* C12H10Se2 (space group P21/c): HSE06+D3 average distance from the Se site to its 2 nearest neighbors 1.916 angstrom
* BiGe$_{2}$Se$_{3}$ (space group C2/m): r²SCAN+rVV10 average distance from the Se site to its 2 nearest neighbors 2.523 angstrom